{"compound": "Hf2Pd2AlBi", "space_group": "I-42d", "method": "r2SCAN + spin-orbit coupling", "remark": "The undoped crystal's own electrons and holes change the coefficient by 10 μV/K or more up to 10¹⁹ per cm³ at 600 K and up to 10²⁰ at 900 K, and the second set's often at heavier doping and lower temperature too. Those values, of which some even have their sign reversed, hang on the gap, and on giving electrons and holes the same relaxation time. HSE06 gives these bands a gap of 0.56 eV", "conductivity-to-relaxation-time ratio (undoped, a direction, 300 K) [×10¹⁸ per Ω m s]": 0.00056, "conductivity-to-relaxation-time ratio (undoped, a direction, 600 K) [×10¹⁸ per Ω m s]": 0.13, "conductivity-to-relaxation-time ratio (undoped, a direction, 900 K) [×10¹⁸ per Ω m s]": 1.0, "c-axis electrical conductivity per relaxation time σ/τ of the undoped material at 300 K [×10¹⁸ per Ω m s]": 0.00031, "c-axis electrical conductivity per relaxation time σ/τ of the undoped material at 600 K [×10¹⁸ per Ω m s]": 0.089, "c-axis electrical conductivity per relaxation time σ/τ of the undoped material at 900 K [×10¹⁸ per Ω m s]": 0.78}
{"compound": "HfS2", "space_group": "R-3m", "method": "r2SCAN + spin-orbit coupling", "remark": "The undoped crystal's own electrons and holes change the coefficient by 10 μV/K or more up to 10¹⁸ per cm³ at 900 K, and the second set's often at heavier doping and lower temperature too. Those values hang on the gap, and on giving electrons and holes the same relaxation time. r2SCAN usually makes a gap too narrow. HSE06 gives these bands a gap of 1.75 eV", "conductivity-to-relaxation-time ratio (undoped, a direction, 600 K) [×10¹⁸ per Ω m s]": 7.9e-05, "conductivity-to-relaxation-time ratio (undoped, a direction, 900 K) [×10¹⁸ per Ω m s]": 0.0087, "c-axis electrical conductivity per relaxation time σ/τ of the undoped material at 600 K [×10¹⁸ per Ω m s]": 7.6e-05, "c-axis electrical conductivity per relaxation time σ/τ of the undoped material at 900 K [×10¹⁸ per Ω m s]": 0.0072}
{"compound": "Nb2Ru3Si2", "space_group": "R3m", "method": "r2SCAN + spin-orbit coupling", "remark": "The undoped crystal's own electrons and holes change the coefficient by 10 μV/K or more up to 10¹⁸ per cm³ at 300 K, up to 10²⁰ at 600 K and up to 10²⁰ at 900 K, and the second set's often at heavier doping and lower temperature too. Those values, of which some even have their sign reversed, hang on the gap, and on giving electrons and holes the same relaxation time. HSE06 gives these bands a gap of 0.65 eV", "electrical conductivity per relaxation time σ/τ of the undoped material at 300 K [×10¹⁸ per Ω m s]": 0.042, "electrical conductivity per relaxation time σ/τ of the undoped material at 600 K [×10¹⁸ per Ω m s]": 1.0, "electrical conductivity per relaxation time σ/τ of the undoped material at 900 K [×10¹⁸ per Ω m s]": 4.0}
{"compound": "Ca4BiNTe", "space_group": "Cmcm", "method": "HSE06 + spin-orbit coupling", "electrical conductivity per relaxation time σ/τ of the undoped material at 600 K [×10¹⁸ per Ω m s]": 0.00051, "electrical conductivity per relaxation time σ/τ of the undoped material at 900 K [×10¹⁸ per Ω m s]": 0.016}
{"compound": "cubic perovskite CsYbF3", "method": "HSE06 + spin-orbit coupling", "electrical conductivity per relaxation time σ/τ of the undoped material at 900 K [×10¹⁸ per Ω m s]": 0.025}
{"compound": "Cu2ZnSiSeS3", "space_group": "Cm", "method": "r2SCAN + spin-orbit coupling", "electrical conductivity per relaxation time σ/τ of the undoped material at 900 K [×10¹⁸ per Ω m s]": 0.0011}
{"compound": "Rb2Se2", "space_group": "P-62m", "method": "HSE06 + spin-orbit coupling", "electrical conductivity per relaxation time σ/τ of the undoped material at 900 K [×10¹⁸ per Ω m s]": 0.00032}
{"compound": "Tl3VSe4", "space_group": "I-43m", "method": "r2SCAN + spin-orbit coupling", "electrical conductivity per relaxation time σ/τ of the undoped material at 900 K [×10¹⁸ per Ω m s]": 0.00066}
{"compound": "Pt2CuAl", "space_group": "P4/mmm", "method": "r2SCAN + spin-orbit coupling", "remark": "The undoped crystal's own electrons and holes change the coefficient by 10 μV/K or more up to 10²¹ per cm³ at 300 K, up to 10²¹ at 600 K and up to 10²¹ at 900 K, and the second set's often at heavier doping and lower temperature too. Those values hang on the overlap, and on giving electrons and holes the same relaxation time", "conductivity-to-relaxation-time ratio (undoped, a direction, 300 K) [×10¹⁸ per Ω m s]": 270, "conductivity-to-relaxation-time ratio (undoped, a direction, 600 K) [×10¹⁸ per Ω m s]": 270, "conductivity-to-relaxation-time ratio (undoped, a direction, 900 K) [×10¹⁸ per Ω m s]": 270, "c-axis electrical conductivity per relaxation time σ/τ of the undoped material at 300 K [×10¹⁸ per Ω m s]": 500, "c-axis electrical conductivity per relaxation time σ/τ of the undoped material at 600 K [×10¹⁸ per Ω m s]": 500, "c-axis electrical conductivity per relaxation time σ/τ of the undoped material at 900 K [×10¹⁸ per Ω m s]": 510}
{"compound": "Ba4BiSbO", "space_group": "I4mm", "method": "r2SCAN + spin-orbit coupling", "remark": "The undoped crystal's own electrons and holes change the coefficient by 10 μV/K or more up to 10¹⁹ per cm³ at 900 K, and the second set's often at heavier doping and lower temperature too. Those values hang on the gap, and on giving electrons and holes the same relaxation time. r2SCAN usually makes a gap too narrow. HSE06 gives these bands a gap of 0.70 eV", "conductivity-to-relaxation-time ratio (undoped, a direction, 300 K) [×10¹⁸ per Ω m s]": 3.6e-05, "conductivity-to-relaxation-time ratio (undoped, a direction, 600 K) [×10¹⁸ per Ω m s]": 0.019, "conductivity-to-relaxation-time ratio (undoped, a direction, 900 K) [×10¹⁸ per Ω m s]": 0.20, "c-axis electrical conductivity per relaxation time σ/τ of the undoped material at 300 K [×10¹⁸ per Ω m s]": 5.2e-06, "c-axis electrical conductivity per relaxation time σ/τ of the undoped material at 600 K [×10¹⁸ per Ω m s]": 0.0028, "c-axis electrical conductivity per relaxation time σ/τ of the undoped material at 900 K [×10¹⁸ per Ω m s]": 0.028}
{"compound": "BaCaAg2P2", "space_group": "P-3m1", "method": "HSE06 + spin-orbit coupling", "electrical conductivity per relaxation time σ/τ of the undoped material at 300 K [×10¹⁸ per Ω m s]": 5.2e-05, "electrical conductivity per relaxation time σ/τ of the undoped material at 600 K [×10¹⁸ per Ω m s]": 0.035, "electrical conductivity per relaxation time σ/τ of the undoped material at 900 K [×10¹⁸ per Ω m s]": 0.39}
{"compound": "Ga7AlAs8", "space_group": "F-43m", "method": "HSE06 + spin-orbit coupling", "electrical conductivity per relaxation time σ/τ of the undoped material at 900 K [×10¹⁸ per Ω m s]": 0.00065}